Simulation summary

Compound	Space group	Functional	Mean linear thermal expansion at 300 K in the full quasi-harmonic approximation by HSE06 [10⁻⁶/K]
antiperovskite AlCLu3	-	fully quasi-harmonic phonons in HSE06 (with r²SCAN's k-mesh correction)	7.9
Ca3GaAs3	Pnma	fully quasi-harmonic phonons in HSE06 (with r²SCAN's k-mesh correction)	15.9